Calculated properties

formula	symmetry	functional	elastic stiffness constant C44 [GPa]	elastic stiffness constant C55 [GPa]	elastic stiffness constant C66 [GPa]
La3Mg2Pd2Si4	Immm	DFT (r2SCAN)	45.3	42.1	43.8